DFT results

We ran DFT-r2SCAN on Ca2NiPtSn4 (Amm2, #38) and found that its ω_p is 4.48 eV, its root-mean-square Fermi velocity is 7.38 ×10⁵ m/s, its product of resistivity and mean free path is 18.8 ×10⁻¹⁶ Ω m², its lowest plasma frequency ω_p is 4.31 eV, its largest principal plasma frequency is 4.80 eV and its product of resistivity and electron mean free path along the most favourable axis is 15.2 ×10⁻¹⁶ Ω m².
We ran DFT-r2SCAN on Sc5ZrAg4 (P4/mmm, #123) and found that its ω_p is 3.70 eV, its root-mean-square Fermi velocity is 3.68 ×10⁵ m/s, its product of resistivity and mean free path is 14.0 ×10⁻¹⁶ Ω m², its lowest plasma frequency ω_p is 2.55 eV, its largest principal plasma frequency is 4.16 eV and its product of resistivity and electron mean free path along the most favourable axis is 11.5 ×10⁻¹⁶ Ω m².
When MgZrP2 (R-3m) is calculated with DFT-r2SCAN, the ω_p is 2.47 eV, the root-mean-square Fermi velocity is 5.48 ×10⁵ m/s, the product of resistivity and mean free path is 45.2 ×10⁻¹⁶ Ω m², the lowest plasma frequency ω_p is 2.29 eV, the largest principal plasma frequency is 2.55 eV and the product of resistivity and electron mean free path along the most favourable axis is 42.7 ×10⁻¹⁶ Ω m².
We ran r2SCAN+rVV10 on Ba2Sn4Bi5 (C2/m, #12) and found that its ω_p is 3.94 eV, its root-mean-square Fermi velocity is 6.61 ×10⁵ m/s, its product of resistivity and mean free path is 22.3 ×10⁻¹⁶ Ω m², its lowest plasma frequency ω_p is 3.03 eV, its largest principal plasma frequency is 4.32 eV and its product of resistivity and electron mean free path along the most favourable axis is 18.4 ×10⁻¹⁶ Ω m².
We ran DFT-r2SCAN on HfZn8 (I4/mmm) and found that its ω_p is 5.49 eV, its root-mean-square Fermi velocity is 7.75 ×10⁵ m/s, its product of resistivity and mean free path is 13.7 ×10⁻¹⁶ Ω m², its lowest plasma frequency ω_p is 5.28 eV, its largest principal plasma frequency is 5.89 eV and its product of resistivity and electron mean free path along the most favourable axis is 12.9 ×10⁻¹⁶ Ω m².
When In2GaBi (P2_1/m, #11) is calculated with r2SCAN+rVV10, the ω_p is 7.15 eV, the root-mean-square Fermi velocity is 10.5 ×10⁵ m/s, the product of resistivity and mean free path is 10.8 ×10⁻¹⁶ Ω m², the lowest plasma frequency ω_p is 5.86 eV, the largest principal plasma frequency is 8.25 eV and the product of resistivity and electron mean free path along the most favourable axis is 8.57 ×10⁻¹⁶ Ω m².
We ran DFT-r2SCAN on Sc3Ni2Ag3 (P-62m, #189) and found that its ω_p is 3.84 eV, its root-mean-square Fermi velocity is 3.40 ×10⁵ m/s, its product of resistivity and mean free path is 12.9 ×10⁻¹⁶ Ω m², its lowest plasma frequency ω_p is 3.68 eV, its largest principal plasma frequency is 4.13 eV and its product of resistivity and electron mean free path along the most favourable axis is 12.2 ×10⁻¹⁶ Ω m².
We ran DFT-r2SCAN on BaMg2Ge2 (P4/nmm, #129) and found that its ω_p is 4.36 eV, its root-mean-square Fermi velocity is 8.97 ×10⁵ m/s, its product of resistivity and mean free path is 26.8 ×10⁻¹⁶ Ω m², its lowest plasma frequency ω_p is 0.61 eV, its largest principal plasma frequency is 5.32 eV and its product of resistivity and electron mean free path along the most favourable axis is 18.1 ×10⁻¹⁶ Ω m².
When Sc4AuC3 (P6_3/mmc, #194) is calculated with DFT-r2SCAN, the ω_p is 2.66 eV, the root-mean-square Fermi velocity is 3.70 ×10⁵ m/s, the product of resistivity and mean free path is 26.6 ×10⁻¹⁶ Ω m², the lowest plasma frequency ω_p is 1.31 eV, the largest principal plasma frequency is 3.12 eV and the product of resistivity and electron mean free path along the most favourable axis is 19.3 ×10⁻¹⁶ Ω m².
We ran DFT-r2SCAN on CmRhIr (Imma, #74) and found that its ω_p is 3.16 eV, its root-mean-square Fermi velocity is 3.82 ×10⁵ m/s, its product of resistivity and mean free path is 20.7 ×10⁻¹⁶ Ω m², its lowest plasma frequency ω_p is 3.09 eV, its largest principal plasma frequency is 3.27 eV and its product of resistivity and electron mean free path along the most favourable axis is 19.6 ×10⁻¹⁶ Ω m².
We ran DFT-r2SCAN on Gd2MgGe2 (P4/mbm, #127) and found that its ω_p is 2.05 eV, its root-mean-square Fermi velocity is 4.31 ×10⁵ m/s, its product of resistivity and mean free path is 52.1 ×10⁻¹⁶ Ω m², its lowest plasma frequency ω_p is 1.61 eV, its largest principal plasma frequency is 2.73 eV and its product of resistivity and electron mean free path along the most favourable axis is 28.8 ×10⁻¹⁶ Ω m².
We ran DFT-r2SCAN on CsAu3Ga2 (Pnma, #62) and found that its ω_p is 2.94 eV, its root-mean-square Fermi velocity is 5.01 ×10⁵ m/s, its product of resistivity and mean free path is 30.2 ×10⁻¹⁶ Ω m², its lowest plasma frequency ω_p is 1.94 eV, its largest principal plasma frequency is 3.85 eV and its product of resistivity and electron mean free path along the most favourable axis is 19.0 ×10⁻¹⁶ Ω m².
When Mn7O12 (Im-3, #204) is calculated with r2SCAN+U, the ω_p is 1.98 eV, the root-mean-square Fermi velocity is 2.60 ×10⁵ m/s, the product of resistivity and mean free path is 34.8 ×10⁻¹⁶ Ω m² and the degree of transport spin polarisation is 100 %.
When Sc4RhAl3 (P4/mmm) is calculated with DFT-r2SCAN, the ω_p is 3.52 eV, the root-mean-square Fermi velocity is 4.62 ×10⁵ m/s, the product of resistivity and mean free path is 19.4 ×10⁻¹⁶ Ω m², the lowest plasma frequency ω_p is 2.74 eV, the largest principal plasma frequency is 3.86 eV and the product of resistivity and electron mean free path along the most favourable axis is 16.3 ×10⁻¹⁶ Ω m².
We ran r2SCAN+U on K3Mn4F12 (Im-3m, #229) and found that its ω_p is 1.82 eV, its root-mean-square Fermi velocity is 3.47 ×10⁵ m/s, its product of resistivity and mean free path is 52.0 ×10⁻¹⁶ Ω m² and its degree of transport spin polarisation is 100 %.
We ran DFT-r2SCAN on YMg16Al12 (R3m, #160) and found that its ω_p is 3.65 eV, its root-mean-square Fermi velocity is 5.99 ×10⁵ m/s, its product of resistivity and mean free path is 24.3 ×10⁻¹⁶ Ω m², its lowest plasma frequency ω_p is 3.61 eV, its largest principal plasma frequency is 3.74 eV and its product of resistivity and electron mean free path along the most favourable axis is 23.8 ×10⁻¹⁶ Ω m².
When WPt3 (Pmmn, #59) is calculated with DFT-r2SCAN, the ω_p is 3.86 eV, the root-mean-square Fermi velocity is 3.81 ×10⁵ m/s, the product of resistivity and mean free path is 14.0 ×10⁻¹⁶ Ω m², the lowest plasma frequency ω_p is 2.12 eV, the largest principal plasma frequency is 5.46 eV and the product of resistivity and electron mean free path along the most favourable axis is 6.98 ×10⁻¹⁶ Ω m².
We ran r2SCAN+rVV10 on Cu2Te2Se5 (C2/m) and found that its ω_p is 1.06 eV, its root-mean-square Fermi velocity is 2.53 ×10⁵ m/s, its product of resistivity and mean free path is 123 ×10⁻¹⁶ Ω m², its lowest plasma frequency ω_p is 0.75 eV, its largest principal plasma frequency is 1.31 eV and its product of resistivity and electron mean free path along the most favourable axis is 91.0 ×10⁻¹⁶ Ω m².
We ran DFT-r2SCAN on WCo5Ga4 (P4/mmm, #123) and found that its ω_p is 3.73 eV, its root-mean-square Fermi velocity is 4.87 ×10⁵ m/s, its product of resistivity and mean free path is 18.8 ×10⁻¹⁶ Ω m², its lowest plasma frequency ω_p is 2.38 eV, its largest principal plasma frequency is 4.24 eV and its product of resistivity and electron mean free path along the most favourable axis is 14.6 ×10⁻¹⁶ Ω m².
When Y3Zn4Sn2 (C2/m, #12) is calculated with DFT-r2SCAN, the ω_p is 2.77 eV, the root-mean-square Fermi velocity is 4.33 ×10⁵ m/s, the product of resistivity and mean free path is 29.3 ×10⁻¹⁶ Ω m², the lowest plasma frequency ω_p is 2.03 eV, the largest principal plasma frequency is 3.33 eV and the product of resistivity and electron mean free path along the most favourable axis is 20.6 ×10⁻¹⁶ Ω m².
We ran DFT-r2SCAN on Sc8FeBi2 (Immm, #71) and found that its ω_p is 2.07 eV, its root-mean-square Fermi velocity is 2.24 ×10⁵ m/s, its product of resistivity and mean free path is 28.1 ×10⁻¹⁶ Ω m², its lowest plasma frequency ω_p is 1.54 eV, its largest principal plasma frequency is 2.75 eV and its product of resistivity and electron mean free path along the most favourable axis is 17.3 ×10⁻¹⁶ Ω m².
When CeMgAg (P-62m, #189) is calculated with DFT-r2SCAN, the ω_p is 2.97 eV, the root-mean-square Fermi velocity is 3.19 ×10⁵ m/s, the product of resistivity and mean free path is 19.5 ×10⁻¹⁶ Ω m², the lowest plasma frequency ω_p is 2.38 eV, the largest principal plasma frequency is 3.89 eV and the product of resistivity and electron mean free path along the most favourable axis is 11.3 ×10⁻¹⁶ Ω m².
We ran DFT-r2SCAN on CoS2 (C2/m, #12) and found that its ω_p is 1.78 eV, its root-mean-square Fermi velocity is 2.96 ×10⁵ m/s, its product of resistivity and mean free path is 49.4 ×10⁻¹⁶ Ω m², its lowest plasma frequency ω_p is 0.84 eV, its largest principal plasma frequency is 2.57 eV and its product of resistivity and electron mean free path along the most favourable axis is 24.3 ×10⁻¹⁶ Ω m².
We ran DFT-r2SCAN on La3Cu2In7 (Cmmm, #65) and found that its ω_p is 3.68 eV, its root-mean-square Fermi velocity is 4.93 ×10⁵ m/s, its product of resistivity and mean free path is 19.5 ×10⁻¹⁶ Ω m², its lowest plasma frequency ω_p is 1.98 eV, its largest principal plasma frequency is 4.42 eV and its product of resistivity and electron mean free path along the most favourable axis is 14.6 ×10⁻¹⁶ Ω m².